DFT results

Formula; Symmetry; Case; Functional; Remark; Result
Mn8Nb3Hf; Cm; -; DFT (r2SCAN); -; "mean Bader charge (Hf) 1.27 e; mean Bader charge (Nb) 0.56 e; mean Bader charge (Mn) -0.37 e"
Bi3In2Ca; C2/c; -; r2SCAN+rVV10; -; volume 29.1 Å³/atom
Ga7PdBa2; P-4m2; -; DFT (r2SCAN); -; states at the Fermi level 0.47 per eV per atom
In2MnNaCl5; Cmc21; -; r2SCAN+U+rVV10; -; "energy above hull 48 meV/atom; density 3.44 g/cm³"
WLiSbO6; Pbcn; -; DFT (r2SCAN); -; "bulk over shear modulus 1.54; longitudinal sound speed 5.09 km/s; transverse sound speed 3.00 km/s; mean sound speed 3.32 km/s; Debye temperature 440 K; minimum lattice thermal conductivity 1.2 W/(m K)"
Ta2Nb5W5; C2/m; -; DFT (r2SCAN); -; states at the Fermi level 0.81 per eV per atom
Cr5V5P6; Amm2; -; DFT (r2SCAN); -; "plasma frequency 2.70 eV; rms Fermi velocity 2.36 ×10⁵ m/s; resistivity times mean free path 17.5 ×10⁻¹⁶ Ω m²; lowest plasma frequency 2.17 eV; highest plasma frequency 3.41 eV; resistivity times mean free path along best axis 11.1 ×10⁻¹⁶ Ω m²"
Cr5KSe8; C2/m; -; r2SCAN + SOC; -; "magnetic anisotropy constant 0.025 MJ/m³; magnetic anisotropy energy 0.0095 meV per magnetic atom; spin magnetisation 0.57 T"
Hf3S4Se2; P31m; freestanding sheet, 4 monolayers; rev-vdW-DF2; doubtful; surface ionization energy 6.33 eV
colquiriite-type NiCaLiF6; -; V_Li⁰ center, under lithium-rich conditions; r2SCAN+U; -; formation energy 6.29 eV
KPb2Br5; I4/mcm; -; r2SCAN+rVV10; -; "mean Bader charge (K) 0.87 e; mean Bader charge (Pb) 1.19 e; mean Bader charge (Br) -0.65 e"
Ni2AsPO8; Imm2; -; DFT-LDA; -; magnetic moment 0.16 μB/atom
GaCdSbS; R3m; V_S center; hybrid DFT (HSE06); further charges may be stable; "transition level above valence band (+2/0) 0.03 eV; transition level below conduction band (+2/0) 0.88 eV"
Nb4Ir4Ga2BiSb; I-4; -; MACE-MPA-0 (machine-learned potential); -; formation energy -0.36 eV/atom
Sc4Sb2PSe; P4/mmm; constrained to the Sc4As2PSe lattice; PET-OMat-S (machine-learned potential); -; bulk modulus 116 GPa
Ca3SiO; Imma; Si_i center, optimal growth conditions for forming the defect; r2SCAN with HSE06 band edges; -; formation energy with Fermi level at valence band top (charge -2) 3.55 eV